Simulation summary

TlSbP2S6 (P21), interstitial H, in the growth that favours it most | r²SCAN+rVV10 with HSE06 band edges (remark: further charges may be stable) | E_form (E_F at midgap) 1.20 eV
Bi3InSn2Se8 (C2/m), Li on Sn's site, in the growth that favours it most | r²SCAN+rVV10 with HSE06 band edges | E_form (E_F at midgap) 0.96 eV